DFT results

| Formula | Symmetry | Theory | Result |
|---|---|---|---|
| gold indium antimonide (AuInSb) | P4/nmm, No. 129 | PBEsol | volume of the unit cell (Z = 2) 147.2 Å³; volume per atom 24.53 Å³ |
| La₂OC₂N₄ | C2/c, No. 15 | r2SCAN | volume of the unit cell (36 atoms) 502.9 Å³ |